r2SCAN+rVV10 gives In2SnTe (space group R3m, no. 160) a unit cell volume (hexagonal axes) of 432.4 Å³, a number of atoms in the cell of 12 and a volume per atom of 36.03 Å³.
SevenNet-0+D3(BJ) (machine-learned potential) gives RbNdS2 (space group R-3m, no. 166) a unit cell volume (hexagonal axes) of 345.0 Å³ and a number of atoms in the cell of 12.
MACE-MPA-0 (machine-learned potential) predicts that MgPb2As2 (space group C2/m, no. 12) has a unit cell volume (Z = 2) of 273.6 Å³ and a volume per atom of 27.36 Å³.
WC gives ScAlGe (space group Cmcm, no. 63) a unit cell volume of 212.1 Å³, a number of atoms in the cell of 12 and a volume per atom of 17.67 Å³.
DFT (LDA) gives BeSiN2 (beryllium silicon nitride) (space group P-6m2, no. 187) a unit cell volume (Z = 1) of 36.90 Å³ and a volume per atom of 9.224 Å³.
rMS-RPBEl predicts that Ti2ZnSi (space group P4/mmm, no. 123) has a unit cell volume of 59.52 Å³ and a number of atoms in the cell of 4.
hybrid DFT (HSE06) predicts that PrBi2O4Br (space group P4/mmm, no. 123) has a unit cell volume of 146.4 Å³ and a number of atoms in the cell of 8.
DFT (r2SCAN) gives V2GaC (space group R-3m, no. 166) a unit cell volume (hexagonal axes) of 142.9 Å³, a number of formula units Z of 3 and a volume per atom of 11.90 Å³.
DFT-PBEsol gives SnGa4Te7 (space group Pc, no. 7) a unit cell volume of 787.6 Å³ and a number of formula units Z of 2.
SCAN predicts that ordered In0.5Ga0.5MoO4 (space group P-3m1, no. 164) has a unit cell volume (12 atoms) of 197.0 Å³.
HISS predicts that ZnAl2SnN4 (space group I-4, no. 82) has a unit cell volume of 185.4 Å³ and a number of formula units Z of 2.
DFT (r2SCAN) predicts that Sc2Ni2Tl (space group Cmmm, no. 65) has a unit cell volume (Z = 2) of 175.6 Å³ and a volume per atom of 17.56 Å³.